Simulation summary

Task: estimate the MACE-MPA-0 (machine-learned potential) result for CO2 (P42/mnm) (started as P42/mnm) (remark: doubtful: it includes the strain energy of another functional's geometry).
Answer: relative energy E$_{rel}$ (reference: R$\bar{3}$c structure) 6.97 meV per atom